Computed values

- (SF6)7(TeF6) (Im-3m, no. 229): rev-vdW-DF2 total magnetization per formula unit 0.00 Bohr magnetons
- Li9SbAs2 (I4/mmm, no. 139): HSE06 hybrid DFT total spin moment 0.00 μB/formula unit